Simulation summary

| Compound | Space group | Theory | Result |
|---|---|---|---|
| sulvanite-type Cu3VTe4 | - | SCAN | unit cell volume 198.7 Å³; number of atoms in the cell 8 |
| BaGaF5 | P212121 | r²SCAN | unit cell volume 390.3 Å³; number of atoms in the cell 28; volume per atom 13.94 Å³ |
| MgCd2HgTe4 | Amm2 | r2SCAN+D3(BJ) | unit cell volume 548.8 Å³; number of formula units Z 2 |
| TiSe3 | P2_1/m | rev-vdW-DF2 | unit cell volume 170.9 Å³; number of atoms in the cell 8 |
| HfTe | P-6m2 | GGA-PBEsol | unit cell volume (2 atoms) 45.37 Å³; volume per atom 22.68 Å³ |
| HfZr2O | Cmmm | MACE-MPA-0 (machine-learned potential) | unit cell volume (8 atoms) 137.1 Å³ |
| SnSi3O8 | P3m1 | SevenNet-l3i5 (machine-learned potential) | unit cell volume 237.2 Å³; number of atoms in the cell 12 |
| Li2NaAgS2 | P-4m2 | SevenNet-0 (machine-learned potential) | unit cell volume 114.9 Å³; number of atoms in the cell 6 |
| CaZnO2 | R3m | r²SCAN | unit cell volume (hexagonal axes) 174.4 Å³; number of atoms in the cell 12 |
| ordered Ti0.5Zr0.5O2 | P-4m2 | r²SCAN | unit cell volume (6 atoms) 63.44 Å³ |
| rock salt YbS | - | r²SCAN | unit cell volume (Z = 4) 171.7 Å³; volume per atom 21.46 Å³ |
| GeO | P4/nmm | r2SCAN+rVV10 | unit cell volume 56.58 Å³; number of atoms in the cell 4 |